Computed values

PBEsol predicts that Bi2Mg2Sr (P-3m1) has a conventional cell volume (5 atoms) of 156.9 Å³ and a volume per atom of 31.37 Å³. r²SCAN gives SnHgAg2Te4 (Fmm2) a volume of the unit cell of 1087 Å³ and a number of atoms in the cell of 32. r2SCAN+rVV10 predicts that PtRu2Ta (I-4m2) has a unit cell volume (8 atoms) of 117.5 Å³. Stillinger-Weber (force field) predicts that ZnCd3S4 (P1) has a unit cell volume of 188.1 Å³, a number of formula units Z of 1 and a volume per atom of 23.51 Å³. PBEsol gives RuAlBi2O6 (R-3) a cell volume (hexagonal axes) of 344.2 Å³ and a number of formula units Z of 3. r²SCAN gives WPbO4-III a unit cell volume (48 atoms) of 676.8 Å³. r2SCAN+SOC gives Ca3BN3 (P4/mmm) a unit cell volume of 102.0 Å³, a number of formula units Z of 1 and a volume per atom of 14.58 Å³. r2SCAN+D3(BJ) predicts that PN (P1) has a volume of the unit cell (4 atoms) of 81.02 Å³.